DFT results

LuTe [P-6m2, #187], same cell size and shape as ZrTe
functional: DFT (LDA)
frequency of the lowest Γ-point optical mode (negative values denote imaginary frequencies): 172.2 cm^-1

BaZrSb2O8 [P-3m1, #164]
functional: DFT (LDA)
frequency of the lowest Γ-point optical mode (negative values denote imaginary frequencies): -84.59 cm^-1

C2Cl16Si6 [P-1], at 1.5 GPa
functional: rVV10
frequency of the lowest Γ-point optical mode (negative values denote imaginary frequencies): 34.48 cm^-1

Ga2AlP2As [P-3m1, #164], at p = 4.5 GPa
functional: DFT (r2SCAN)
frequency of the lowest Γ-point optical mode (negative values denote imaginary frequencies): 72.86 cm^-1

Au3Al [Imm2, #44]
functional: EAM (force field)
remark: doubtful: it relaxed to a cell whose proportions differ from the given one's by over 8%
frequency of the lowest Γ-point optical mode (negative values denote imaginary frequencies): 48.00 cm^-1

Sn6O [P-31m]
functional: DFT (PBEsol)
frequency of the lowest Γ-point optical mode (negative values denote imaginary frequencies): -146.1 cm^-1

VWRhPt [Pmmm, #47], +4.5% [100]/[001] shear strain
functional: DFT (PBEsol)
frequency of the lowest Γ-point optical mode (negative values denote imaginary frequencies): 105.2 cm^-1

Lu2B [R-3m], on the lattice of Gd2B
functional: SevenNet-l3i5 (machine-learned potential)
frequency of the lowest Γ-point optical mode (negative values denote imaginary frequencies): 72.67 cm^-1

AlIn3P4 [P-43m], -2% uniaxial strain along [111]
functional: DFT (PBEsol)
frequency of the lowest Γ-point optical mode (negative values denote imaginary frequencies): 62.58 cm^-1

NbAu2 [P6/mmm, #191], at p = 8 GPa
functional: optB86b-vdW
frequency of the lowest Γ-point optical mode (negative values denote imaginary frequencies): 55.54 cm^-1

Zr4Ta4HgAu3 [I4mm, #107]
functional: MACE-MPA-0 (machine-learned potential)
frequency of the lowest Γ-point optical mode (negative values denote imaginary frequencies): 45.48 cm^-1

ZrTiGe2O8 [Immm]
functional: DFT (PBEsol)
frequency of the lowest Γ-point optical mode (negative values denote imaginary frequencies): 61.67 cm^-1
orientation-averaged phonon thermal conductivity at 300 K: 8.995 W/mK
directionally averaged lattice thermal conductivity at 300 K without isotope scattering: 9.105 W/mK